DFT results

Within r2SCAN+rVV10, NH4AsO2 (space group P21/c) is found to have a mean Bader basin volume (N) of 16.0 Å³, a mean Bader basin volume (H) of 2.3 Å³, a mean Bader basin volume (As) of 18.7 Å³ and a mean Bader basin volume (O) of 15.0 Å³.
Zr<sub>79</sub>Si<sub>21</sub> amorphous alloy (at.%) was studied in r2SCAN meta-GGA (remark: a learned potential made the glass), where its harmonic heat capacity (500 K) equals 0.312 J/(g K) and its harmonic heat capacity (600 K) equals 0.315 J/(g K).
Within r2SCAN meta-GGA, tetragonal Zr<sub>2</sub>RhIr<sub>3</sub>Si<sub>4</sub> (space group #115) is found to have an electrons per atom (filled shells, Zr 4d) of 2.9, a band centre from the Fermi level (filled shells, Zr 4d) of -2.47 eV, an electrons per atom (filled shells, Rh 4d) of 8.4, a band centre from the Fermi level (filled shells, Rh 4d) of -3.45 eV, an electrons per atom (filled shells, Ir 5d) of 8.1 and a band centre from the Fermi level (filled shells, Ir 5d) of -3.81 eV.
Within HISS, rhombohedral RbTlI<sub>2</sub> (space group #160) is found to have a calculated smallest direct gap of 3.913 eV.